Calculated properties

1. Ba₂Pd₄InGe₃ (space group P4̄m2, #115): DFT-r2SCAN formation energy relative to the convex hull 47 meV atom⁻¹, cohesive energy 4.12 eV/atom, total DOS at the Fermi energy 0.66 per eV per atom, γ_band 15.5 mJ/(mol K²), calculated density 7.86 g/cm3
2. Pd₄AuSb (space group C2/m, #12): DFT-r2SCAN formation energy relative to the convex hull 55 meV atom⁻¹, cohesive energy 4.00 eV/atom, total DOS at the Fermi energy 0.41 per eV per atom, γ_band 5.82 mJ/(mol K²), calculated density 12.71 g/cm3, heat of formation with spin-orbit effects included -0.266 eV/atom
3. Y2RuPdGa4 (space group Amm2): DFT-r2SCAN formation energy relative to the convex hull 37 meV atom⁻¹, cohesive energy 4.47 eV/atom, total DOS at the Fermi energy 0.68 per eV per atom, γ_band 12.72 mJ/(mol K²), calculated density 7.55 g/cm3
4. DyReB₄ (space group Pbam, #55): DFT-r2SCAN (remark: 4f levels left out) formation energy relative to the convex hull 0.0 meV atom⁻¹, total DOS at the Fermi energy 0.25 per eV per atom, γ_band 3.60 mJ/(mol K²), calculated density 10.52 g/cm3, heat of formation with spin-orbit effects included -0.647 eV/atom
5. CoMnTe₂ (space group P4̄m2, #115): r²SCAN+rVV10 formation energy relative to the convex hull 117 meV atom⁻¹, cohesive energy 3.60 eV/atom, total DOS at the Fermi energy 0.34 per eV per atom, γ_band 3.24 mJ/(mol K²), calculated density 6.04 g/cm3, heat of formation with spin-orbit effects included -0.233 eV/atom
6. Ca2LaRu (space group Pnma): DFT-r2SCAN formation energy relative to the convex hull 0.0 meV atom⁻¹, cohesive energy 3.76 eV/atom, total DOS at the Fermi energy 0.60 per eV per atom, γ_band 5.64 mJ/(mol K²), calculated density 4.25 g/cm3
7. Y12Ni6Ag (space group Im-3): DFT-r2SCAN formation energy relative to the convex hull 15 meV atom⁻¹, cohesive energy 4.49 eV/atom, total DOS at the Fermi energy 0.92 per eV per atom, γ_band 41.0 mJ/(mol K²), calculated density 5.55 g/cm3
8. Ca2RhZn3Ge4 (space group P-4m2): DFT-r2SCAN formation energy relative to the convex hull 87 meV atom⁻¹, cohesive energy 3.38 eV/atom, total DOS at the Fermi energy 0.36 per eV per atom, γ_band 8.5 mJ/(mol K²), calculated density 5.96 g/cm3
9. Cu₅Au₆Zn (space group Immm, #71): DFT-r2SCAN formation energy relative to the convex hull 0.0 meV atom⁻¹, cohesive energy 3.54 eV/atom, total DOS at the Fermi energy 0.28 per eV per atom, γ_band 8.0 mJ/(mol K²), calculated density 14.74 g/cm3, heat of formation with spin-orbit effects included -0.100 eV/atom
10. TiAgZn2 (space group P4/mmm): DFT-r2SCAN formation energy relative to the convex hull 63 meV atom⁻¹, cohesive energy 2.78 eV/atom, total DOS at the Fermi energy 0.37 per eV per atom, γ_band 3.48 mJ/(mol K²), calculated density 7.68 g/cm3
11. TaVMn₄ (space group F4̄3m, #216): DFT-r2SCAN formation energy relative to the convex hull 148 meV atom⁻¹, cohesive energy 4.23 eV/atom, total DOS at the Fermi energy 0.66 per eV per atom, γ_band 9.36 mJ/(mol K²), calculated density 9.24 g/cm3, heat of formation with spin-orbit effects included 0.022 eV/atom
12. Yb2S3 (space group Pnma): DFT-r2SCAN formation energy relative to the convex hull 77 meV atom⁻¹, cohesive energy 4.59 eV/atom, total DOS at the Fermi energy 0.81 per eV per atom, γ_band 9.50 mJ/(mol K²), calculated density 7.01 g/cm3, heat of formation with spin-orbit effects included -2.045 eV/atom; vs experiment: Yb2S3 (phase not stated): density 6.02 g/cm³ (x-ray)
13. Yb₂Pd₆In₁₃ (space group C2/m, #12): DFT-r2SCAN formation energy relative to the convex hull 10 meV atom⁻¹, cohesive energy 3.41 eV/atom, total DOS at the Fermi energy 0.34 per eV per atom, γ_band 17.0 mJ/(mol K²), calculated density 9.40 g/cm3, heat of formation with spin-orbit effects included -0.560 eV/atom
14. La₂Co₂In (space group Pbam, #55): DFT-r2SCAN formation energy relative to the convex hull 103 meV atom⁻¹, cohesive energy 4.14 eV/atom, total DOS at the Fermi energy 0.69 per eV per atom, γ_band 8.15 mJ/(mol K²), calculated density 7.18 g/cm3
15. PtGaTe4 (space group C2/m): r²SCAN+rVV10 formation energy relative to the convex hull 75 meV atom⁻¹, cohesive energy 3.50 eV/atom, total DOS at the Fermi energy 0.35 per eV per atom, γ_band 4.98 mJ/(mol K²), calculated density 8.30 g/cm3, heat of formation with spin-orbit effects included -0.293 eV/atom
16. Ca₅Pd₂Bi (space group I4/mcm, #140): DFT-r2SCAN formation energy relative to the convex hull 18 meV atom⁻¹, cohesive energy 3.34 eV/atom, total DOS at the Fermi energy 0.52 per eV per atom, γ_band 9.92 mJ/(mol K²), calculated density 4.52 g/cm3, heat of formation with spin-orbit effects included -0.713 eV/atom
17. Au14InSn (space group P4/mmm): DFT-r2SCAN formation energy relative to the convex hull 32 meV atom⁻¹, cohesive energy 3.37 eV/atom, total DOS at the Fermi energy 0.27 per eV per atom, γ_band 10.1 mJ/(mol K²), calculated density 17.16 g/cm3, heat of formation with spin-orbit effects included -0.017 eV/atom
18. Nb₃Se₅ (space group P1, #1): DFT-r2SCAN formation energy relative to the convex hull 20 meV atom⁻¹, cohesive energy 5.01 eV/atom, total DOS at the Fermi energy 0.10 per eV per atom, γ_band 1.84 mJ/(mol K²), calculated density 6.66 g/cm3
19. Mn2CoAl (space group P4mm): DFT-r2SCAN formation energy relative to the convex hull 37 meV atom⁻¹, cohesive energy 3.98 eV/atom, total DOS at the Fermi energy 0.52 per eV per atom, γ_band 4.88 mJ/(mol K²), calculated density 6.35 g/cm3
20. Ca4AlSi3 (space group Pmm2): DFT-r2SCAN formation energy relative to the convex hull 11 meV atom⁻¹, cohesive energy 3.78 eV/atom, total DOS at the Fermi energy 0.22 per eV per atom, γ_band 4.16 mJ/(mol K²), calculated density 2.27 g/cm3
21. CoNb₄Se₈ (space group P6₃/mmc, #194): DFT-r2SCAN formation energy relative to the convex hull 0.0 meV atom⁻¹, cohesive energy 4.85 eV/atom, total DOS at the Fermi energy 0.31 per eV per atom, γ_band 9.4 mJ/(mol K²), calculated density 6.63 g/cm3
22. Ag₃Au₂Br₈ (space group P1̄, #2): r²SCAN+rVV10 formation energy relative to the convex hull 37 meV atom⁻¹, cohesive energy 2.51 eV/atom, total DOS at the Fermi energy 0.28 per eV per atom, γ_band 8.6 mJ/(mol K²), calculated density 6.49 g/cm3, heat of formation with spin-orbit effects included -0.273 eV/atom
23. VCoRuSn (space group F-43m): DFT-r2SCAN formation energy relative to the convex hull 31 meV atom⁻¹, cohesive energy 4.91 eV/atom, total DOS at the Fermi energy 0.14 per eV per atom, γ_band 1.32 mJ/(mol K²), calculated density 9.54 g/cm3, heat of formation with spin-orbit effects included -0.171 eV/atom
24. BiAuTe2 (space group R-3m): r²SCAN+rVV10 formation energy relative to the convex hull 98 meV atom⁻¹, cohesive energy 2.93 eV/atom, total DOS at the Fermi energy 0.36 per eV per atom, γ_band 3.40 mJ/(mol K²), calculated density 9.77 g/cm3, heat of formation with spin-orbit effects included -0.051 eV/atom
25. Y₂NiGe₃ (space group Pmm2, #25): DFT-r2SCAN formation energy relative to the convex hull 43 meV atom⁻¹, cohesive energy 4.87 eV/atom, total DOS at the Fermi energy 0.41 per eV per atom, γ_band 5.82 mJ/(mol K²), calculated density 6.38 g/cm3
26. V₄W₃Mo₄ (space group I4/mmm, #139): DFT-r2SCAN formation energy relative to the convex hull 18 meV atom⁻¹, cohesive energy 6.02 eV/atom, total DOS at the Fermi energy 0.56 per eV per atom, γ_band 14.4 mJ/(mol K²), calculated density 11.62 g/cm3, heat of formation with spin-orbit effects included -0.095 eV/atom
27. La8In2Ga (space group Immm): DFT-r2SCAN formation energy relative to the convex hull 59 meV atom⁻¹, cohesive energy 3.91 eV/atom, total DOS at the Fermi energy 1.09 per eV per atom, γ_band 28.3 mJ/(mol K²), calculated density 6.51 g/cm3
28. PtAlSn (space group F4̄3m, #216): DFT-r2SCAN formation energy relative to the convex hull 45 meV atom⁻¹, cohesive energy 4.88 eV/atom, total DOS at the Fermi energy 0.33 per eV per atom, γ_band 2.34 mJ/(mol K²), calculated density 9.65 g/cm3, heat of formation with spin-orbit effects included -0.695 eV/atom
29. Ir₅Ga₃ (space group Cmmm, #65): DFT-r2SCAN formation energy relative to the convex hull 92 meV atom⁻¹, cohesive energy 5.76 eV/atom, total DOS at the Fermi energy 0.58 per eV per atom, γ_band 10.96 mJ/(mol K²), calculated density 17.22 g/cm3, heat of formation with spin-orbit effects included -0.221 eV/atom
30. Mg₅Pd₄Au (space group P4/mmm, #123): DFT-r2SCAN formation energy relative to the convex hull 2 meV atom⁻¹, cohesive energy 3.53 eV/atom, total DOS at the Fermi energy 0.35 per eV per atom, γ_band 8.4 mJ/(mol K²), calculated density 7.69 g/cm3, heat of formation with spin-orbit effects included -0.694 eV/atom
31. Ag₈As (space group I4/mmm, #139): DFT-r2SCAN formation energy relative to the convex hull 47 meV atom⁻¹, cohesive energy 2.82 eV/atom, total DOS at the Fermi energy 0.28 per eV per atom, γ_band 5.85 mJ/(mol K²), calculated density 9.91 g/cm3
32. Mg₅Ni₄Ag (space group P4/mmm, #123): DFT-r2SCAN formation energy relative to the convex hull 52 meV atom⁻¹, cohesive energy 3.11 eV/atom, total DOS at the Fermi energy 0.32 per eV per atom, γ_band 7.5 mJ/(mol K²), calculated density 5.28 g/cm3